According to r2SCAN, hexagonal In3IrRh2Y3 in P-62m has a plasma energy of 3.12 eV, an RMS Fermi velocity of 3.63 ×10⁵ m/s, a ρλ of 19.8 ×10⁻¹⁶ Ω m², a smallest principal plasma frequency of 2.56 eV, a maximum Drude plasma frequency of 4.02 eV and a ρλ along the most favorable axis of 12.3 ×10⁻¹⁶ Ω m².

According to r2SCAN, the (001) face of orthorhombic RhYSi in Pnma (Y-terminated, with Si beneath) has a surface formation energy of 1.71 J/m².

According to HSE06, orthorhombic VTl2LiCl5 in Cmc21 has a theoretical minimum vertical gap between the valence and conduction bands of 2.89 eV and a theoretical band gap with SOC of 2.48 eV.

According to r2SCAN, Ca2RuRhSi2 in P-4m2 has a real permittivity ε′ at 633 nm of 1.0 and a dielectric loss factor ε″ at 633 nm wavelength of 15.